Calculated properties

1. Au2Ga2Sn (P-3m1): hybrid DFT (HSE06) heat of formation -0.12 eV atom⁻¹